Computed values

orthorhombic Ir2Mg2Ti (Cmmm, orthorhombic) by r²SCAN => unit cell volume 172.2 Å³, number of formula units Z 2
tetragonal Ga2Mn2Y (P4/nmm, tetragonal) by GGA-PBEsol => cell volume V 172.0 Å³, number of formula units Z 2
tetragonal B4Ba3Ir4 (I4/mmm, tetragonal) by r²SCAN+rVV10 => unit cell volume (Z = 2) 474.8 Å³
monoclinic AuCuI4RbTl (C2, monoclinic) by HSE12s => cell volume 675.8 Å³, number of formula units Z 2
orthorhombic Pd2Re (Cmcm, orthorhombic) by GGA-PBEsol => unit-cell volume 172.1 Å³, number of formula units Z 4, volume per atom 14.34 Å³
rhombohedral AuH2Li (R-3m, rhombohedral) by GGA-PBEsol => cell volume V (hexagonal axes) 120.6 Å³, number of formula units Z 3
tetragonal O2Ti (P4_2/nmc, tetragonal) by BLYP => unit cell volume 64.44 Å³, number of atoms in the cell 6
cubic MnRu (Pm-3m, cubic) by r²SCAN => unit cell volume 26.82 Å³, number of atoms in the cell 2
AuBe5-type Ni5Zr (F-43m, cubic) by EAM (force field) => conventional cell volume (24 atoms) 291.6 Å³
orthorhombic PbSe3Te (Pnma, orthorhombic) by r²SCAN+rVV10 => unit cell volume 597.6 Å³, number of formula units Z 4
alpha-Co2Si by GGA-PBE => cell volume (Z = 4) 127.4 Å³
orthorhombic B3N4Sb (Pmm2, orthorhombic) by GFN1-xTB (tight binding) => volume of the unit cell (Z = 1) 106.9 Å³
Li3UO3N (Immm) by r²SCAN => unit-cell volume 165.8 Å³, number of formula units Z 2
orthorhombic AlAs2Ga3P2 (Pmm2, orthorhombic) by r²SCAN+D3(BJ) => unit cell volume 169.8 Å³, number of formula units Z 1
Cr(BF4)F (C2/c) by r²SCAN+U => cell volume V (Z = 4) 383.9 Å³
monoclinic K4O5Pd2S (Cm, monoclinic) by SevenNet-l3i5 (machine-learned potential) => unit cell volume 400.7 Å³, number of formula units Z 2